L12 LaPd3 (Pm-3m); DFT-PBEsol; resistivity ρ at 300 K 7.0 micro-ohm cm
hexagonal close-packed lithium, -3% uniaxial strain along [0001]; DFT-r2SCAN; resistivity ρ at 300 K 9.0 micro-ohm cm [experiment: unstrained Li (bcc, Im-3m): resistivity 9.28 μΩ cm (293 K)]
VP (P-6m2); DFT-r2SCAN; resistivity ρ at 300 K 25.9 micro-ohm cm
TiAgCuAl (P4mm, #99); DFT-PBEsol; resistivity ρ at 300 K 18.9 micro-ohm cm